First-principles data

PtSnS3Se (Cm), isolated sheet, 3 layers thick
functional: DFT-LDA
remark: doubtful
surface ionization energy: 6.36 eV